DFT results

compound  space group  functional  σ_abs/V for a small spherical nanoparticle in water at λ = 400–700 nm [μm²/μm³]  σ_abs/V for a small spherical nanoparticle in water at λ = 700–1350 nm [μm²/μm³]
Pt4B  P4/nmm  r²SCAN  16  2.9
Cs2NaAu2  C2/c  r²SCAN  22  14
LaMg2Rh2  P4/mbm  r²SCAN  11  5.7
CaAlGe  P-6m2  r²SCAN  13  4.5
Zr6B2CS3  C2/m  r²SCAN  14  10
LaRh3Sn2  P6/mmm  r²SCAN  20  4.0
Pt6B  C2/c  r²SCAN  19  3.1
La3Mg4Si4  Immm  r²SCAN  11  5.4
In2Hf3Se6  C2/m  r2SCAN+rVV10  9.1  9.6
CrRhPt  I4mm  r²SCAN  9.2  2.5
BaMgRuP  P4/nmm  r2SCAN+rVV10  25  8.5
CaIr3Ga4  P4/mmm  r²SCAN  17  5.2
Ni2MnIn  Fm-3m  r²SCAN  21  8.4
La2Au3ZnGa4  P-4m2  r²SCAN  19  6.3
SrCa2Mg9  R-3m  r²SCAN  22  3.2
AuZn6Ga12  R-3  r²SCAN  6.4  1.7